DFT results

According to DFT (r2SCAN), Mg4Sc3Si8O24 [P2] has a theoretical band gap Eg of 0.00 eV. At the hybrid DFT (HSE06) level, the strontium platinum phosphide SrPt4P6 [C2/c] shows a theoretical band gap Eg of 0.79 eV.